DFT results

tetragonal Cr2ClF5 [I41md]
functional: r2SCAN+U
largest altermagnetic band splitting: 0.27 eV
avg. altermagnetic splitting ΔE_avg: 0.050 eV
energy by which the lowest altermagnetic ordering is favored over its best non-AM competitor: 5.6 meV per magnetic atom